crystal	space group	case	functional	result	observed
zinc-blende AlAs	F-43m	-1.6% uniaxial strain along [001]	PBE+D3	E_strain 1.299 meV per atom; σ_uniaxial (tensile > 0) -1.101 GPa	-
SrMg2N2	P-3m1	-	HSE06+D3	atomic volume 13.6 Å³/atom	-
LuZnIn	P63mc	-	DFT-r2SCAN	formation energy per atom -0.50 eV per atom	-
B2AsSb	R3m	+3% biaxial strain in the (11-20) plane	DFT-PBE	computed minimum direct energy gap 1.052 eV	-
Ta5GaB2	I4/mcm	-	DFT-PBE	formation energy per atom -0.51 eV per atom	-
Na2PbSe2	P-3m1	-	r²SCAN+rVV10, with polar phonons by Feynman's polaron	electron large-polaron effective mass 0.418 mₑ; m_pol* (large hole polaron) 1.666 mₑ	-
Hf2Si	I4/mcm	-	DFT-PBE	atomic volume 18.7 Å³/atom	-
LiHF2	I-42d	-	DFT-PBE	computed band gap E_g 7.57 eV	-
MgRhH2	P4/mmm	-	r²SCAN+rVV10	crystal density 5.85 g/cm^3; signed distance to the hull of all other phases (positive above) -12 meV per atom; cohesive energy of the solid 3.48 eV per atom; N(E_F) 0.14 per eV per atom	-
Tl3(BH4)Cl2	P3m1	-	vdW-DF-cx	formation energy per atom -0.43 eV per atom	-
Rb3TaO4	Pnma	-	r²SCAN+rVV10	computed band gap E_g 3.72 eV	-
Zr3Te	I-4	-	DFT-PBEsol	crystal density 7.52 g/cm^3; N(E_F) 0.79 per eV per atom	-
AuScSe2	R-3m	-	r²SCAN+rVV10	formation energy per atom -1.15 eV per atom	-
InAlN2	Pmc21	on the lattice of GaAlN2	HSE06@PBE	computed band gap E_g 3.38 eV	Al0.5In0.5N (alloy, wurtzite, P63mc): optical gap = 2.56 eV (film, sputtered on sapphire, degenerate n-type 10^20-10^21 cm-3, Burstein-Moss shifted)
ordered Hg0.25Zn0.75Se0.5Te0.5	Pmm2	+1.5% uniaxial strain along [100]	WC	harmonic average of the effective mass of holes over crystal directions 0.097 mₑ	-
defect pyrochlore TlTaO3	-	-	DFT-r2SCAN	crystal density 9.50 g/cm^3; signed distance to the hull of all other phases (positive above) -56 meV per atom; cohesive energy of the solid 6.19 eV per atom	-